Simulation summary

Calculations on MgSb2I2 in P-3m1 (temperature: 600, bands: hse06, carriers: holes, doping: 19) with strained cells' levels (r²SCAN, without spin-orbit coupling) yield a hole deformation potential Ξh of 3.1 eV.
With strained cells' levels (r²SCAN, without spin-orbit coupling), we obtain for tetragonal SnGaCuSe₄ in I-4, #82 a hole deformation potential Ξh of 1.3 eV.
With strained cells' levels (r²SCAN, without spin-orbit coupling), we obtain for rhombohedral ordered Mg₀.₈Zn₀.₂Se in R3m, #160 a hole deformation potential Ξh of 2.4 eV.
Calculations on In4S3 in Cmc21 (temperature: 600, bands: hse06, carriers: holes, doping: 19) with strained cells' levels (r²SCAN, without spin-orbit coupling) yield a hole deformation potential Ξh of 3.1 eV.